formula & space group & functional & result \\
\hline
hexagonal Ti$_{4}$C$_{2}$BiSb & #187 & r2SCAN & electric field gradient V$_{zz}$ at C 0.23 ×10²¹ V/m²; EFG asymmetry parameter η at the C site 0.00; electric field gradient V$_{zz}$ at Bi -61.5 ×10²¹ V/m²; EFG asymmetry parameter η at the Bi site 0.00; magnitude of the Bi quadrupole coupling constant 627 MHz; highest ν$_{NQR}$(Bi) 105 MHz \\
hexagonal Hf$_{4}$C$_{3}$As & #194 & r2SCAN & electric field gradient V$_{zz}$ at As -2.92 ×10²¹ V/m²; EFG asymmetry parameter η at the As site 0.00; magnitude of the As quadrupole coupling constant 22.0 MHz; highest ν$_{NQR}$(As) 11.0 MHz \\
tetragonal MgMnRh$_{4}$Ga$_{2}$ & #123 & r2SCAN & electric field gradient V$_{zz}$ at Mg -0.04 ×10²¹ V/m²; EFG asymmetry parameter η at the Mg site 0.12; magnitude of the Mg quadrupole coupling constant 0.217 MHz; highest ν$_{NQR}$(Mg) 0.065 MHz; electric field gradient V$_{zz}$ at Rh 0.53 ×10²¹ V/m²; EFG asymmetry parameter η at the Rh site 0.35 \\
monoclinic Cu$_{3}$TeS$_{2}$ & #12 & r2SCAN & electric field gradient V$_{zz}$ at Te 54.8 ×10²¹ V/m²; EFG asymmetry parameter η at the Te site 0.15 \\
monoclinic TiCo$_{2}$Ni$_{6}$ & #12 & r2SCAN & electric field gradient V$_{zz}$ at Ti -0.47 ×10²¹ V/m²; EFG asymmetry parameter η at the Ti site 0.24; magnitude of the Ti quadrupole coupling constant 2.80 MHz; highest ν$_{NQR}$(Ti) 0.596 MHz; electric field gradient V$_{zz}$ at Co -2.54 ×10²¹ V/m²; EFG asymmetry parameter η at the Co site 0.57 \\
monoclinic AgBiSn$_{2}$Te$_{4}$ & #10 & r²SCAN+rVV10 & electric field gradient V$_{zz}$ at Ag 0.31 ×10²¹ V/m²; EFG asymmetry parameter η at the Ag site 0.08; electric field gradient V$_{zz}$ at Bi -3.75 ×10²¹ V/m²; EFG asymmetry parameter η at the Bi site 0.09; magnitude of the Bi quadrupole coupling constant 38.2 MHz; highest ν$_{NQR}$(Bi) 6.37 MHz \\
orthorhombic BaHo$_{2}$S$_{4}$ & #62 & r²SCAN+rVV10 & electric field gradient V$_{zz}$ at Ba 4.08 ×10²¹ V/m²; EFG asymmetry parameter η at the Ba site 0.72; magnitude of the Ba quadrupole coupling constant 23.3 MHz; highest ν$_{NQR}$(Ba) 12.6 MHz \\
HfFe6P4 & P-6m2 & r2SCAN & electric field gradient V$_{zz}$ at Hf -8.84 ×10²¹ V/m²; EFG asymmetry parameter η at the Hf site 0.00; magnitude of the Hf quadrupole coupling constant 720 MHz; highest ν$_{NQR}$(Hf) 154 MHz \\
monoclinic CaPb$_{2}$SnBr$_{8}$ & #10 & r²SCAN+rVV10 & electric field gradient V$_{zz}$ at Sn -1.87 ×10²¹ V/m²; EFG asymmetry parameter η at the Sn site 0.95 \\
CsK2CdH5 & I4/mcm & r2SCAN & electric field gradient V$_{zz}$ at Cs -5.06 ×10²¹ V/m²; EFG asymmetry parameter η at the Cs site 0.00; magnitude of the Cs quadrupole coupling constant 0.420 MHz; highest ν$_{NQR}$(Cs) 0.090 MHz; electric field gradient V$_{zz}$ at K -1.41 ×10²¹ V/m²; EFG asymmetry parameter η at the K site 0.44 \\
rhombohedral Sc$_{3}$MgRu$_{4}$ & #166 & r2SCAN & electric field gradient V$_{zz}$ at Mg -0.07 ×10²¹ V/m²; EFG asymmetry parameter η at the Mg site 0.00; magnitude of the Mg quadrupole coupling constant 0.352 MHz; highest ν$_{NQR}$(Mg) 0.106 MHz \\
orthorhombic BaCuAmS$_{3}$ & #63 & r2SCAN & electric field gradient V$_{zz}$ at Ba 1.79 ×10²¹ V/m²; EFG asymmetry parameter η at the Ba site 0.74; magnitude of the Ba quadrupole coupling constant 10.2 MHz; highest ν$_{NQR}$(Ba) 5.54 MHz; electric field gradient V$_{zz}$ at Cu -1.85 ×10²¹ V/m²; EFG asymmetry parameter η at the Cu site 0.33 \\
tetragonal YPd$_{9}$Ga$_{2}$ & #123 & r2SCAN & electric field gradient V$_{zz}$ at Y -0.45 ×10²¹ V/m²; EFG asymmetry parameter η at the Y site 0.00; electric field gradient V$_{zz}$ at Ga -0.56 ×10²¹ V/m²; EFG asymmetry parameter η at the Ga site 0.00; magnitude of the Ga quadrupole coupling constant 2.31 MHz; highest ν$_{NQR}$(Ga) 1.15 MHz \\
tetragonal Cs$_{2}$RbIrO$_{4}$ & #119 & r2SCAN & electric field gradient V$_{zz}$ at Rb 0.73 ×10²¹ V/m²; EFG asymmetry parameter η at the Rb site 0.01; magnitude of the Rb quadrupole coupling constant 2.36 MHz; highest ν$_{NQR}$(Rb) 1.18 MHz; electric field gradient V$_{zz}$ at O -2.39 ×10²¹ V/m² \\
orthorhombic WNi$_{2}$Ir & #59 & r2SCAN & electric field gradient V$_{zz}$ at W -5.58 ×10²¹ V/m²; electric field gradient V$_{zz}$ at Ni 1.27 ×10²¹ V/m²; EFG asymmetry parameter η at the Ni site 0.15; magnitude of the Ni quadrupole coupling constant 4.98 MHz; highest ν$_{NQR}$(Ni) 2.50 MHz \\
triclinic C$_{15}$H$_{15}$N$_{3}$O$_{5}$S & #2 & r²SCAN+rVV10 & electric field gradient V$_{zz}$ at S 0.98 ×10²¹ V/m²; EFG asymmetry parameter η at the S site 0.62; magnitude of the S quadrupole coupling constant 1.65 MHz; highest ν$_{NQR}$(S) 0.873 MHz \\
hexagonal Ce$_{3}$NiSiS$_{7}$ & #173 & r2SCAN & electric field gradient V$_{zz}$ at Ni 7.77 ×10²¹ V/m²; EFG asymmetry parameter η at the Ni site 0.09; magnitude of the Ni quadrupole coupling constant 30.4 MHz; highest ν$_{NQR}$(Ni) 15.2 MHz; electric field gradient V$_{zz}$ at Si -0.97 ×10²¹ V/m²; EFG asymmetry parameter η at the Si site 0.08 \\
rhombohedral Ba$_{4}$TiRu$_{3}$O$_{12}$ & #166 & r2SCAN & electric field gradient V$_{zz}$ at Ti 0.96 ×10²¹ V/m²; EFG asymmetry parameter η at the Ti site 0.00; magnitude of the Ti quadrupole coupling constant 5.71 MHz; highest ν$_{NQR}$(Ti) 1.22 MHz \\
Ti7Al & Fm-3m & r2SCAN & electric field gradient V$_{zz}$ at Al 0.02 ×10²¹ V/m² \\
orthorhombic Rb$_{2}$KGaBi$_{2}$ & #72 & r²SCAN+rVV10 & electric field gradient V$_{zz}$ at Bi -60.9 ×10²¹ V/m²; EFG asymmetry parameter η at the Bi site 0.30; magnitude of the Bi quadrupole coupling constant 621 MHz; highest ν$_{NQR}$(Bi) 103 MHz \\
Ti6O & P-31c & r2SCAN & electric field gradient V$_{zz}$ at Ti -2.63 ×10²¹ V/m²; EFG asymmetry parameter η at the Ti site 0.39; magnitude of the Ti quadrupole coupling constant 15.7 MHz; highest ν$_{NQR}$(Ti) 3.31 MHz; electric field gradient V$_{zz}$ at O -0.18 ×10²¹ V/m²; EFG asymmetry parameter η at the O site 0.00 \\
triclinic C$_{16}$H$_{15}$IN$_{2}$ & #2 & r²SCAN+rVV10 & electric field gradient V$_{zz}$ at I -4.37 ×10²¹ V/m²; EFG asymmetry parameter η at the I site 0.93; magnitude of the I quadrupole coupling constant 72.8 MHz; highest ν$_{NQR}$(I) 19.5 MHz \\
monoclinic NaAg$_{2}$RuBr$_{8}$ & #10 & r²SCAN+rVV10 & electric field gradient V$_{zz}$ at Na 0.41 ×10²¹ V/m²; EFG asymmetry parameter η at the Na site 0.40; magnitude of the Na quadrupole coupling constant 1.03 MHz; highest ν$_{NQR}$(Na) 0.527 MHz; electric field gradient V$_{zz}$ at Ag -1.99 ×10²¹ V/m²; EFG asymmetry parameter η at the Ag site 0.34 \\
CoHf6Br15 & Im-3m & r²SCAN+rVV10 & electric field gradient V$_{zz}$ at Co 0.00 ×10²¹ V/m²; electric field gradient V$_{zz}$ at Hf -11.4 ×10²¹ V/m²; EFG asymmetry parameter η at the Hf site 0.00; magnitude of the Hf quadrupole coupling constant 928 MHz; highest ν$_{NQR}$(Hf) 199 MHz \\